TaWZn₄ intermetallic (space group F4̄3m, #216) / DFT-r2SCAN / mean Bader charge (Ta) 0.94 e / mean Bader charge (W) -0.14 e / mean Bader charge (Zn) -0.20 e
Pd4Pt3Zn (space group C2/m) / DFT-r2SCAN / mean Bader charge (Pd) 0.02 e / mean Bader charge (Pt) -0.23 e / mean Bader charge (Zn) 0.64 e
CuGd₃SiS₇ (space group P6₃, #173) / DFT-r2SCAN / mean Bader charge (Gd) 1.95 e / mean Bader charge (Cu) 0.39 e / mean Bader charge (Si) 2.71 e / mean Bader charge (S) -1.28 e
Fe₄O₃F₅ (space group Cm, #8) / r2SCAN+U / mean Bader charge (Fe) 1.90 e / mean Bader charge (O) -1.22 e / mean Bader charge (F) -0.79 e
CdGeAsP (space group Cc, #9) / DFT-r2SCAN / mean Bader charge (Cd) 0.60 e / mean Bader charge (Ge) 0.66 e / mean Bader charge (As) -0.56 e / mean Bader charge (P) -0.71 e
Sr2Pt3Al4Si (space group P-4m2) / DFT-r2SCAN / mean Bader charge (Sr) 1.39 e / mean Bader charge (Pt) -2.80 e / mean Bader charge (Al) 1.74 e / mean Bader charge (Si) -1.36 e
AgCuRhO₄ (silver copper rhodium oxide) (space group Imma, #74) / r2SCAN+U / mean Bader charge (Ag) 0.85 e / mean Bader charge (Cu) 1.20 e / mean Bader charge (Rh) 1.68 e / mean Bader charge (O) -0.93 e
Ni₂Ti₂GeSb (space group I4̄2d, #122) / DFT-r2SCAN / mean Bader charge (Ti) 1.41 e / mean Bader charge (Ni) -0.89 e / mean Bader charge (Ge) -0.52 e / mean Bader charge (Sb) -0.51 e
LiLuPdSi (space group F-43m) / DFT-r2SCAN / mean Bader charge (Li) 0.84 e / mean Bader charge (Lu) 1.51 e / mean Bader charge (Pd) -1.36 e / mean Bader charge (Si) -0.99 e
Rb₂Ce₂MgS₆ (rubidium cerium magnesium sulfide) (space group C2/m, #12) / r2SCAN+rVV10 / mean Bader charge (Rb) 0.82 e / mean Bader charge (Ce) 1.97 e / mean Bader charge (Mg) 1.71 e / mean Bader charge (S) -1.22 e
LaScZn10 (space group Pmmm) / DFT-r2SCAN / mean Bader charge (La) 1.39 e / mean Bader charge (Sc) 1.53 e / mean Bader charge (Zn) -0.29 e
GaSbO₄ (space group Cmmm, #65) / DFT-r2SCAN / mean Bader charge (Ga) 2.07 e / mean Bader charge (Sb) 3.10 e / mean Bader charge (O) -1.29 e
PtCs₅O₂Se (space group P4/mmm, #123) / r2SCAN+rVV10 / mean Bader charge (Cs) 0.77 e / mean Bader charge (Pt) -0.02 e / mean Bader charge (O) -1.18 e / mean Bader charge (Se) -1.48 e
Bi₃InS₆ (bismuth indium sulfide) (space group P2₁/m, #11) / r2SCAN+rVV10 / mean Bader charge (Bi) 1.33 e / mean Bader charge (In) 1.42 e / mean Bader charge (S) -0.90 e
K2RaAm2O7 (space group I4/mmm) / DFT-r2SCAN / mean Bader charge (K) 0.86 e / mean Bader charge (Ra) 1.62 e / mean Bader charge (Am) 2.40 e / mean Bader charge (O) -1.16 e
Rb3Ce(PO4)2 (space group P-3m1) / r2SCAN+U / mean Bader charge (Rb) 0.88 e / mean Bader charge (Ce) 2.25 e / mean Bader charge (P) 3.85 e / mean Bader charge (O) -1.57 e
LaCsTeCl₂ (space group Cmcm, #63) / r2SCAN+rVV10 / mean Bader charge (Cs) 0.86 e / mean Bader charge (La) 1.91 e / mean Bader charge (Te) -1.21 e / mean Bader charge (Cl) -0.78 e
VRhPd intermetallic (space group I4mm, #107) / DFT-r2SCAN / mean Bader charge (V) 1.14 e / mean Bader charge (Rh) -0.60 e / mean Bader charge (Pd) -0.54 e
TiV₅Sn₂ intermetallic (space group P4̄m2, #115) / DFT-r2SCAN / mean Bader charge (Ti) 0.95 e / mean Bader charge (V) 0.35 e / mean Bader charge (Sn) -1.35 e
Ac₂OsO₆ (actinium osmium oxide) (space group P2₁/c, #14) / DFT-r2SCAN / mean Bader charge (Ac) 2.34 e / mean Bader charge (Os) 2.47 e / mean Bader charge (O) -1.19 e
Cu₃TaS₄ (copper tantalum sulfide) (space group Pmn2₁, #31) / DFT-r2SCAN / mean Bader charge (Cu) 0.58 e / mean Bader charge (Ta) 2.01 e / mean Bader charge (S) -0.94 e
Tl₂VBr₄ (thallium vanadium bromide) (space group Pbam, #55) / r2SCAN+U+rVV10 / mean Bader charge (Tl) 0.67 e / mean Bader charge (V) 1.36 e / mean Bader charge (Br) -0.67 e
YPdAuIn (space group F-43m) / DFT-r2SCAN / mean Bader charge (Y) 1.76 e / mean Bader charge (Pd) -0.91 e / mean Bader charge (Au) -1.18 e / mean Bader charge (In) 0.33 e
Y3MgNi (space group P21/m) / DFT-r2SCAN / mean Bader charge (Y) 0.92 e / mean Bader charge (Mg) -0.92 e / mean Bader charge (Ni) -1.85 e